First-principles data

formula, space group, theory, result
Ca5IrAu2, Pbam, r²SCAN, E_form -0.58 eV/atom
Ag10In6Ga, P-31m, r²SCAN, Ag 4d projected DOS at the Fermi level (states/eV per Ag atom) 0.043; In 5s projected DOS at the Fermi level (states/eV per In atom) 0.14; In 5p projected DOS at the Fermi level (states/eV per In atom) 0.33; Ga 4s projected DOS at the Fermi level (states/eV per Ga atom) 0.23; Ga 4p projected DOS at the Fermi level (states/eV per Ga atom) 0.30